Calculated properties

Calculations on Ni3CoY2Si4 (space group P-4m2) with r2SCAN yield a volume of the unit cell of 146.4 Å³ and a number of formula units Z of 1.

With HSEsol, we obtain for xenotime ErPO4 a cell volume V of 273.1 Å³, a number of atoms in the cell of 24 and a volume per atom of 11.38 Å³.

Calculations on InHf2N (space group P63/mmc) with r2SCAN yield a unit cell volume (Z = 2) of 133.7 Å³ and a volume per atom of 16.71 Å³.

Calculations on ordered Cd0.25Zn0.75S (space group P-43m) with r2SCAN yield a volume of the conventional unit cell (8 atoms) of 167.4 Å³ and a volume per atom of 20.93 Å³.